- CaZnGe (calcium zinc germanide) (P6₃/mmc, no. 194): r2SCAN Q_LSP (−ε′/ε″) at 633 nm 0.00, reflectance at 633 nm 58 %, visible light transmittance of a film 10 nm thick 15 %